Calculated properties

RbKMg2P2 (No. 99); r2SCAN+rVV10; dNN(Mg–P): 2.62 Å; dNN(K–P): 3.42 Å; dNN(Rb–P): 3.47 Å
Sr2OIF (No. 67); r2SCAN+rVV10; dNN(Sr–O): 2.33 Å; dNN(Sr–F): 2.49 Å; dNN(Sr–I): 3.66 Å
LuBiO3 (No. 161); r2SCAN; dNN(Lu–O): 2.17 Å; dNN(Bi–O): 2.24 Å
Sr2MgPt7P3 (No. 119); r2SCAN; dNN(Pt–P): 2.35 Å; dNN(Mg–Pt): 2.82 Å; smallest platinum–platinum separation d_min: 2.82 Å; dNN(Sr–P): 3.08 Å
A-type Y2O3 (P-3m1); r2SCAN; dNN(Y–O): 2.20 Å
RbClF4 (No. 15); r2SCAN; dNN(Cl–F): 1.81 Å; dNN(Rb–F): 2.91 Å
CaIn4Se7 (No. 31); r2SCAN+rVV10; dNN(In–Se): 2.56 Å; dNN(Ca–Se): 2.88 Å
SrLa2PtO6 (No. 14); r2SCAN; dNN(Pt–O): 2.02 Å; dNN(Sr–O): 2.37 Å; dNN(La–O): 2.39 Å
Rh3Ir (No. 123); r2SCAN; dNN(Rh–Ir): 2.69 Å; smallest rhodium–rhodium separation d_min: 2.69 Å
Zr3Ru4Ga (No. 123); r2SCAN; dNN(Ru–Ga): 2.69 Å; dNN(Zr–Ru): 2.76 Å
YRh2CuB (No. 123); r2SCAN; dNN(Cu–B): 2.05 Å; dNN(Rh–B): 2.10 Å; dNN(Y–Rh): 2.93 Å
Zr2Nb4Ga3C3 (No. 15); r2SCAN; dNN(Nb–C): 2.17 Å; dNN(Zr–C): 2.31 Å; dNN(Nb–Ga): 2.82 Å